DFT results

We ran DFT (r2SCAN) on an orthorhombic SrRuO$_{3}$(001) slab in C222$_{1}$ (terminated by a half layer of O, with Ru beneath) and found that its electron work function is 4.94 eV. Measurements on SrRuO3 (perovskite, Pnma) find a work function of 5.2 eV.

When an orthorhombic Zr$_{2}$Rh$_{3}$Si$_{4}$(101) slab in Cmce is calculated with DFT (r2SCAN), the electron work function is 4.44 eV.

When a monoclinic Ca$_{3}$Zn$_{2}$Sn$_{4}$(001) slab in C2/m (ZnSn-terminated, with Ca beneath) is calculated with DFT (r2SCAN), the electron work function is 4.35 eV.

When an orthorhombic Sc$_{9}$Te$_{2}$(010) slab in Cmc2$_{1}$ (terminated by 2 Te, with Sc (out of 3 Sc) and Sc beneath) is calculated with DFT (r2SCAN), the electron work function is 3.51 eV.

When a cubic Pd$_{3}$Se$_{4}$(311) slab in Fd$\bar{3}$m is calculated with RPBE, the electron work function is 5.19 eV.

When the (11-20) surface of SrCa2Mg2Ga2 in R-3m (7.3 Å film) is calculated with r2SCAN+SOC, the electron work function is 3.23 eV.

When the (100) surface of Ba3Au4Ga4 in Immm (ending in Ba3Au4Ga4 over Ba3Au4Ga4) is calculated with DFT (r2SCAN), the electron work function is 3.16 eV.

When a cubic IrRhZnAl(110) slab in F$\bar{4}$3m (10.5 Å thick film) is calculated with vdW-DF3-opt2, the electron work function is 5.08 eV.

We ran DFT (r2SCAN) on a tetragonal SrMgIn$_{3}$(001) slab in I$\bar{4}$m2 (terminated by a half layer of Sr, with In beneath) and found that its electron work function is 3.13 eV.

We ran DFT (r2SCAN) on a hexagonal MnCoAs(10$\bar{1}$1) slab in P$\bar{6}$2m and found that its electron work function is 4.33 eV.

When a tetragonal Mg$_{4}$ZrAg(100) slab in P4/mmm (Mg$_{2}$Ag-terminated, with Mg$_{2}$Zr beneath) is calculated with DFT (r2SCAN), the electron work function is 3.57 eV.

When the (110) surface of tetragonal Sc3AgN (scandium silver nitride) in I4/mcm (Sc2Ag2 termination above Sc) is calculated with DFT (r2SCAN), the electron work function is 3.14 eV.